Simulation summary

Ge1 Mn3 in I4/mmm, under biaxial strain of +1% in the (100) plane by EV93 (remark: not the ground state) -> magnetic moment 1.2 μB/atom [experiment: unstrained Ge1 Mn3 (D0_22, I4/mmm): saturation moment per atom = 0.23 μB (298 K, composition Mn3.4Ge)]
Cr1 P1 Pt5 in P4/mmm by DFT (PBEsol) -> magnetic moment 0.5 μB/atom
Co5Pt4Ni in Pmmm by HSEsol -> magnetic moment 1.3 μB/atom
C8H12Cl4N4O2V2 in P-1, at 2 GPa by SCAN+rVV10 -> magnetic moment 0.1 μB/atom
Au3 Cu3 Ni2 in P2/m by AM05+SOC -> magnetic moment 0.0 μB/atom
Ge2 Nd2 Pd5 in P4/mmm by r2SCAN meta-GGA (remark: 4f moments left out) -> magnetic moment 0.0 μB/atom
TlRu(PO4)2 in R-3 by r2SCAN meta-GGA -> magnetic moment 0.0 μB/atom
SrNi2(PO4)2·2H2O in C2/m by r2SCAN+U -> magnetic moment 0.0 μB/atom
Ba2InPuO6 in I4/m by r2SCAN+U -> magnetic moment 0.0 μB/atom
I3 In1 Mn1 in C2/m, (110)-oriented surface, film thickness 8.5 Å by BEEF-vdW (remark: not the ground state) -> magnetic moment 1.0 μB/atom
LBO (LBO) by r2SCAN meta-GGA -> magnetic moment 0.0 μB/atom
Bi2 Fe1 Mg1 O6 in R3 by r2SCAN+U -> magnetic moment 0.0 μB/atom
Mo3Co4Sn2 in P-3m1, +2.25% shear strain between [1-100] and [0001] by HISS -> magnetic moment 0.9 μB/atom
Co1 Mn1 Si1 V1 in F-43m by r2SCAN meta-GGA -> magnetic moment 0.2 μB/atom
MnCoNi4 in Pmmm by r2SCAN meta-GGA -> magnetic moment 1.4 μB/atom
F6 Fr1 Mn1 Zn1 in Imma by r2SCAN+U -> magnetic moment 0.0 μB/atom
Ba2 Bi1 O6 Ru1 in Fm-3m by MVS (remark: not the ground state) -> magnetic moment 0.3 μB/atom
TiMnSn in P63/mmc by r2SCAN meta-GGA -> magnetic moment 0.7 μB/atom
Mn1 Te4 Zn3 in P-42m, under biaxial strain of +1.6% in the (110) plane by WC -> magnetic moment 0.0 μB/atom
Bi4 Mn1 Se7 in C2/m by r2SCAN+rVV10 -> magnetic moment 0.0 μB/atom
Co4 Si1 in I4/m by r2SCAN meta-GGA -> magnetic moment 1.3 μB/atom
Al2 Ge1 Se1 in P-4m2 by HSE06 hybrid DFT -> magnetic moment 0.0 μB/atom
CsTiAt3 in P63/mmc by r2SCAN+rVV10 -> magnetic moment 0.0 μB/atom
Co2 Cu1 Ga1 Sc4 in R-3m by r2SCAN meta-GGA -> magnetic moment 0.2 μB/atom
Br6 Ni1 Rb1 Rh1 in P312 by r2SCAN+U+rVV10 -> magnetic moment 0.2 μB/atom
Hf1 In2 Rh2 Ru1 in P4mm by r2SCAN meta-GGA -> magnetic moment 0.0 μB/atom
Ni3 O5 V1 in C2/m by r2SCAN+U -> magnetic moment 0.0 μB/atom
manganese disilicide in I4/mmm, (001)-oriented surface, film thickness 7.3 Å by DFT-LDA -> magnetic moment 0.0 μB/atom
Ga2 Rh3 V1 in P4/mmm by r2SCAN meta-GGA -> magnetic moment 0.0 μB/atom
N1 Ta1 Ti1 in Pmn21 by r2SCAN meta-GGA -> magnetic moment 0.0 μB/atom
C14H10Cl4FeO2S7 in P-1 by rev-vdW-DF2+U -> magnetic moment 0.1 μB/atom
Cu1 Ga1 Mn1 in P63/mmc, under biaxial strain of +2.4% in the (11-20) plane by AM05 -> magnetic moment 1.1 μB/atom